At the MS2 level, trigonal Sc2C [P-3m1] shows a D(E) averaged from about 0.4 eV below to about 0.4 eV above E_F of 0.735 states/eV per atom.

At the DFT (r2SCAN) level, monoclinic Na3AgHf2Se6 [C2/m] shows an effective electron mass in the b direction of 0.64 m_0, an electron effective mass at 18° from [101] of 0.68 m_0 and an electron effective mass at 14° from [10−1] of 1.6 m_0.